Simulation summary

ReNi7 (Fm-3m); PBEsol+DMFT; electronic heat capacity coefficient γ 45.336 mJ/(mol K²)
KMgSb (P4/nmm); r2SCAN+rVV10; vibrational entropy (50 K) 15.3 J/(mol K); vibrational entropy (100 K) 44.4 J/(mol K); vibrational entropy (200 K) 87.3 J/(mol K); vibrational entropy (298 K) 115.2 J/(mol K); vibrational entropy (600 K) 166.2 J/(mol K); vibrational entropy (1000 K) 204.3 J/(mol K)
Nb6Mo3Ru (P21/m); DFT (r2SCAN); energy above hull 7 meV/atom; cohesive energy 6.35 eV/atom; states at Fermi level 0.58 per eV per atom; unenhanced Sommerfeld coefficient 13.7 mJ/(mol K²); density 9.39 g/cm³
Sc2RhZn (Fm-3m); PBEsol+DMFT; electronic heat capacity coefficient γ 6.368 mJ/(mol K²)
Mg3Au2Zn2P4 (P-3m1); DFT (r2SCAN); energy above hull 151 meV/atom; cohesive energy 2.96 eV/atom; states at Fermi level 0.11 per eV per atom; unenhanced Sommerfeld coefficient 2.8 mJ/(mol K²); density 6.02 g/cm³; formation energy with spin-orbit coupling -0.381 eV/atom
La3Mg3AuTl2 (P-62m); DFT (r2SCAN); energy above hull 5 meV/atom; cohesive energy 3.28 eV/atom; states at Fermi level 0.94 per eV per atom; unenhanced Sommerfeld coefficient 19.89 mJ/(mol K²); density 7.31 g/cm³; formation energy with spin-orbit coupling -0.596 eV/atom
Na3Cl (P4/mmm); r2SCAN+rVV10; energy above hull 142 meV/atom; cohesive energy 2.11 eV/atom; states at Fermi level 0.28 per eV per atom; unenhanced Sommerfeld coefficient 2.64 mJ/(mol K²); density 1.50 g/cm³
UAu2Al (Pnma); DFT (r2SCAN); energy above hull 44 meV/atom; cohesive energy 4.45 eV/atom; states at Fermi level 0.66 per eV per atom; unenhanced Sommerfeld coefficient 6.24 mJ/(mol K²); density 13.24 g/cm³; formation energy with spin-orbit coupling -0.491 eV/atom; vs experiment: Sommerfeld coefficient = 102 mJ/(mol K²) (YPd2Si type, low-temperature C/T, lowest T or extrapolated to 0 K)
MgNiZn (Imma); DFT (r2SCAN); energy above hull 0.0 meV/atom; cohesive energy 2.87 eV/atom; states at Fermi level 0.42 per eV per atom; unenhanced Sommerfeld coefficient 2.97 mJ/(mol K²); density 5.81 g/cm³
MgNi4Ag (F-43m); DFT (r2SCAN); energy above hull 77 meV/atom; cohesive energy 3.87 eV/atom; states at Fermi level 0.62 per eV per atom; unenhanced Sommerfeld coefficient 8.76 mJ/(mol K²); density 7.99 g/cm³
ScMgB (R-3m); DFT (r2SCAN); energy above hull 23 meV/atom; cohesive energy 4.42 eV/atom; states at Fermi level 0.66 per eV per atom; unenhanced Sommerfeld coefficient 4.68 mJ/(mol K²); density 2.65 g/cm³
V6C3N (R3); DFT (r2SCAN); energy above hull 62 meV/atom; cohesive energy 6.28 eV/atom; states at Fermi level 0.70 per eV per atom; unenhanced Sommerfeld coefficient 16.6 mJ/(mol K²); density 5.88 g/cm³